Simulation summary

MgZr₄In [Cmmm] by DFT-r2SCAN → states at the Fermi level 0.82 per eV per atom